Calculations on sodium fluorotitanate [P-31m] with r2SCAN meta-GGA yield a relative permittivity ε_r (electronic contribution, averaged over directions) of 2.162, a mean long-wavelength refractive index of 1.470 and a birefringence n_∥ − n_⊥ relative to the optic axis of 0.009. Experiment gives Na2TiF6 (hexagonal, P321) a refractive index of 1.419 (at 589 nm, in the basal plane).
Calculations on Ba₂SiSe₅ [Cm] with DFT (PBEsol) (remark: doubtful) yield a relative permittivity ε_r (electronic contribution, averaged over directions) of 6.733 and a mean long-wavelength refractive index of 2.595.